{"compound": "Pb3SnTe4", "space_group": "C2/m, #12", "method": "GAM", "calculated band-gap energy [eV]": 0.80}
{"compound": "Al-terminated titanium aluminum carbide 312 (0001)–copper(111) interface", "method": "r2SCAN+rVV10", "ideal work of separation (W_sep) [J m-2]": 3.31, "metal–substrate work of adhesion Wa (not exceeding 2σ_metal) [J m-2]": 3.31, "contact angle [deg]": 38, "film–substrate separation [Å]": 2.09}
{"compound": "La2CoAlO6", "space_group": "R-3", "system": "electrons", "method": "r2SCAN+U+SOC", "Seebeck coefficient S at T = 900 K and doping concentration 1e+18 cm⁻³ [μV/K]": -766, "Seebeck coefficient S at T = 900 K and doping concentration 1e+19 cm⁻³ [μV/K]": -567, "Seebeck coefficient S at T = 900 K and doping concentration 1e+20 cm⁻³ [μV/K]": -370, "Seebeck coefficient S at T = 900 K and doping concentration 1e+21 cm⁻³ [μV/K]": -179}
{"compound": "BaZrTeO6", "space_group": "P-31c", "system": "electrons", "method": "HSE06+SOC", "Seebeck coefficient S at T = 300 K and doping concentration 1e+18 cm⁻³ [μV/K]": -486, "Seebeck coefficient S at T = 300 K and doping concentration 1e+19 cm⁻³ [μV/K]": -292, "Seebeck coefficient S at T = 300 K and doping concentration 1e+20 cm⁻³ [μV/K]": -130, "Seebeck coefficient S at T = 300 K and doping concentration 1e+21 cm⁻³ [μV/K]": -34}
{"compound": "LaMgAl", "space_group": "Imma", "method": "r²SCAN", "5d orbital population per La atom (occupied states)": 2.5, "centre of gravity of the occupied La 5d states with respect to the Fermi energy [eV]": -1.54, "4f orbital population per La atom (occupied states)": 0.1, "centre of gravity of the occupied La 4f states with respect to the Fermi energy [eV]": -0.96, "3p orbital population per Al atom (occupied states)": 2.5, "centre of gravity of the occupied Al 3p states with respect to the Fermi energy [eV]": -1.99}
{"compound": "ordered YP0.25Sb0.75", "space_group": "Cmmm, #65", "method": "r²SCAN", "Debye temperature from elastic constants [K]": 304.9}
{"compound": "Cu2CoGeSe4", "space_group": "I-4, #82", "method": "r²SCAN", "site-averaged Co spin moment (incl. induced contributions) [μ_B]": 2.9}
{"compound": "Al2S3", "space_group": "Cc, #9", "method": "r²SCAN", "calculated band-gap energy [eV]": 3.05, "lab value": "Al2S3 (wurtzite): band gap 4.1 eV (298 K)"}
{"compound": "BiMnO4", "space_group": "Cmcm", "method": "r2SCAN+U", "effective hole mass parallel to b [mₑ]": 0.42, "mh* (∥ a) [mₑ]": 0.47, "hole effective mass along the c axis [mₑ]": 27}
{"compound": "La2Si2O7", "space_group": "P1, #1", "system": "at 600 K", "method": "r²SCAN", "phonon frequency at 50% of cumulative κ_lat (grain size 100 nm) [cm⁻¹]": 65, "phonon frequency at 90% of cumulative κ_lat (grain size 100 nm) [cm⁻¹]": 436}
{"compound": "Tl2Nb6VCl18(01-12) surface", "space_group": "R-3, #148", "system": "Tl-terminated, with Cl beneath", "method": "r2SCAN+U", "E_surf [J m-2]": 0.21}
{"compound": "purple plague (111)/monolayer platinum diselenide junction", "method": "r2SCAN+rVV10", "ideal work of separation (unrelaxed) [J m-2]": 0.916, "vertical separation dz at the interface [Å]": 2.345, "WF of the contact [eV]": 4.504}
{"compound": "Tb3DyN4", "space_group": "Pm-3m", "method": "r²SCAN", "V/N [Å3/atom]": 14.9}
{"compound": "Sr2Hf3O8", "space_group": "C2/m, #12", "system": "aluminum atom occupying a hafnium lattice site (Al_Hf), site 4h at 0 0.26 0.5", "method": "r2SCAN with HSE06 band edges", "remark": "further charges may be stable", "photoluminescence linewidth at 300 K for recombination of a conduction-band electron with the defect in charge state 0 [eV]": 0.77}
{"compound": "α-Al2O3", "system": "defect pair of a silicon atom occupying an aluminum lattice site and a chlorine atom occupying an oxygen lattice site (Si_Al–Cl_O)", "method": "r²SCAN", "remark": "Cl_O–Si_Al(-2) has rearranged away from the named sites; the host may rearrange around Cl_O–Si_Al(-2)", "(−1/−2) CTL above the VBM [eV]": 6.92}
{"compound": "Ni7Pt3", "space_group": "C2/m, #12", "method": "r²SCAN", "intraband plasma frequency [eV]": 5.65, "root-mean-square Fermi velocity [×10⁵ m/s]": 3.66, "ρ0 × λ [×10⁻¹⁶ Ω m²]": 7.45, "lowest plasma frequency ωp [eV]": 5.43, "maximum Drude plasma frequency [eV]": 6.05, "figure of merit ρλ along the optimal transport axis [×10⁻¹⁶ Ω m²]": 6.43}
{"compound": "MgV4S8", "space_group": "P-1, #2", "method": "r²SCAN", "rigidity modulus [GPa]": 38.6, "Young's modulus E [GPa]": 95.0, "Poisson's ratio σ": 0.23, "theoretical density [g/cm³]": 3.38, "bulk modulus under hydrostatic loading [GPa]": 54.2, "universal anisotropy": 1.2}
{"compound": "BiInSe2", "space_group": "R3m", "system": "electrons", "method": "r2SCAN+SOC", "remark": "The undoped crystal's own electrons and holes change the coefficient by 10 μV/K or more up to 10¹⁸ per cm³ at 300 K, up to 10¹⁹ at 600 K and up to 10²⁰ at 900 K, and the second set's often at heavier doping and lower temperature too. Those values, of which some even have their sign reversed, hang on the gap, and on giving electrons and holes the same relaxation time. r2SCAN usually makes a gap too narrow. HSE06 gives these bands a gap of 0.20 eV", "(S²σ/τ)_max at T = 300 K subject to abs(S) ≥ 100 μV/K [×10¹⁰ W/(m K² s)]": 5.5, "(S²σ/τ)_max at T = 600 K subject to abs(S) ≥ 100 μV/K [×10¹⁰ W/(m K² s)]": 38}
{"compound": "Hf2TiPd4As4(10-1) surface", "space_group": "Pm, #6", "system": "As-terminated, with Pd beneath", "method": "r²SCAN", "work function φ [eV]": 4.82}
{"compound": "amorphous Sb55Te40S5", "method": "r2SCAN with HSE06's shift", "remark": "a learned potential made the glass; this method failed a lab check: Tauc gap, between like materials", "calculated band gap energy by the Tauc method [eV]": 0.421}
{"compound": "LaAu2Zn6", "space_group": "P4/mmm, #123", "method": "r²SCAN", "R at λ = 450 nm [%]": 68, "R at λ = 550 nm [%]": 72, "R at λ = 633 nm [%]": 64, "R at λ = 650 nm [%]": 62}
{"compound": "MgPt2B", "space_group": "P6222, #180", "method": "r²SCAN", "intraband plasma frequency [eV]": 4.56, "root-mean-square Fermi velocity [×10⁵ m/s]": 5.50, "ρ0 × λ [×10⁻¹⁶ Ω m²]": 13.8, "lowest plasma frequency ωp [eV]": 4.50, "maximum Drude plasma frequency [eV]": 4.59, "figure of merit ρλ along the optimal transport axis [×10⁻¹⁶ Ω m²]": 13.5}
{"compound": "LaAl0.75In0.25O3/NaTa0.75Nb0.25O3 on SrTiO3(001)", "method": "a dielectric-dependent hybrid+SOC", "valence band lineup (LaAl0.75In0.25O3 measured from NaTa0.75Nb0.25O3) [eV]": 0.424, "calculated bandgap of LaAl0.75In0.25O3 [eV]": 6.36, "calculated bandgap of NaTa0.75Nb0.25O3 [eV]": 4.07}
{"compound": "ZrIr5", "space_group": "Cmmm", "method": "r²SCAN", "stiffness coefficient c44 [GPa]": 218, "stiffness coefficient c55 [GPa]": 212, "stiffness coefficient c66 [GPa]": 193}